First-principles data

r2SCAN+rVV10 run on C₄H₈Cl₃MnN in Cmc2₁ finished: n-type DOS effective mass = 12 mₑ, conduction-band effective DOS at 300 K = 1.1e+21 cm⁻³, CB1–CB2 separation within the CBM spin channel = 0.00 eV, valence-band hole effective mass = 4.6 mₑ, m*_DOS,h = 6.5 mₑ, Nv at 300 K = 4.2e+20 cm⁻³
r2SCAN+rVV10 run on BeRbBr₃ in C2/m finished: n-type DOS effective mass = 0.34 mₑ, conduction-band effective DOS at 300 K = 5e+18 cm⁻³, CB1–CB2 separation = 0.46 eV, valence-band hole effective mass = 3.4 mₑ, m*_DOS,h = 7.6 mₑ, Nv at 300 K = 5.3e+20 cm⁻³
r2SCAN run on dicalcium stannate in Cmce finished: n-type DOS effective mass = 0.44 mₑ, conduction-band effective DOS at 300 K = 7.3e+18 cm⁻³, CB1–CB2 separation = 2.13 eV, valence-band hole effective mass = 3.9 mₑ, m*_DOS,h = 12 mₑ, Nv at 300 K = 1e+21 cm⁻³
r2SCAN+U run on ULiNa₂Cl₆ in R3 finished: n-type DOS effective mass = 17 mₑ, conduction-band effective DOS at 300 K = 1.8e+21 cm⁻³, CB1–CB2 separation within the CBM spin channel = 0.03 eV, spin splitting between the conduction band edges = 0.46 eV, m*_DOS,h = 38 mₑ, Nv at 300 K = 5.9e+21 cm⁻³
r2SCAN run on LaCaH₅ in I4₁md finished: n-type DOS effective mass = 0.89 mₑ, conduction-band effective DOS at 300 K = 2.1e+19 cm⁻³, CB1–CB2 separation = 2.07 eV, valence-band hole effective mass = 0.46 mₑ, m*_DOS,h = 0.46 mₑ, Nv at 300 K = 7.9e+18 cm⁻³
r2SCAN run on ordered In₀.₂₅Al₀.₇₅BO₃ in R32 finished: n-type DOS effective mass = 0.58 mₑ, conduction-band effective DOS at 300 K = 1.1e+19 cm⁻³, CB1–CB2 separation = 4.19 eV, valence-band hole effective mass = 11 mₑ, m*_DOS,h = 26 mₑ, Nv at 300 K = 3.4e+21 cm⁻³
r2SCAN run on HoKRb₂F₆ in P2₁/c finished: n-type DOS effective mass = 0.53 mₑ, conduction-band effective DOS at 300 K = 9.8e+18 cm⁻³, CB1–CB2 separation = 1.78 eV, valence-band hole effective mass = 47 mₑ, m*_DOS,h = 32 mₑ, Nv at 300 K = 4.6e+21 cm⁻³
r2SCAN run on MnV2Se2S2 in C2/m finished: n-type DOS effective mass = 1.7 mₑ, conduction-band effective DOS at 300 K = 5.7e+19 cm⁻³, CB1–CB2 separation within the CBM spin channel = 0.02 eV, spin splitting between the conduction band edges = 0.54 eV, valence-band hole effective mass = 0.95 mₑ, m*_DOS,h = 1.1 mₑ
r2SCAN+rVV10 run on CsCeCdSe3 in Cmcm finished: n-type DOS effective mass = 23 mₑ, conduction-band effective DOS at 300 K = 2.8e+21 cm⁻³, CB1–CB2 separation within the CBM spin channel = 0.00 eV, m*_DOS,h = 30 mₑ, Nv at 300 K = 4.1e+21 cm⁻³, energy offset ΔE to the next same-spin valence band = 0.00 eV
r2SCAN run on AgFrF₃ in I4/mcm finished: n-type DOS effective mass = 4.0 mₑ, conduction-band effective DOS at 300 K = 2e+20 cm⁻³, CB1–CB2 separation within the CBM spin channel = 0.01 eV, valence-band hole effective mass = 1.4 mₑ, m*_DOS,h = 1.9 mₑ, Nv at 300 K = 6.7e+19 cm⁻³
r2SCAN+rVV10 run on C₁₃H₁₈N₂O in P2₁ finished: n-type DOS effective mass = 3.4 mₑ, conduction-band effective DOS at 300 K = 1.6e+20 cm⁻³, CB1–CB2 separation = 0.18 eV, valence-band hole effective mass = 46 mₑ, m*_DOS,h = 16 mₑ, Nv at 300 K = 1.5e+21 cm⁻³
r2SCAN run on Rb2PmTbO4 in P2/m finished: n-type DOS effective mass = 0.67 mₑ, conduction-band effective DOS at 300 K = 1.4e+19 cm⁻³, CB1–CB2 separation = 0.12 eV, valence-band hole effective mass = 2.5 mₑ, m*_DOS,h = 6.9 mₑ, Nv at 300 K = 4.5e+20 cm⁻³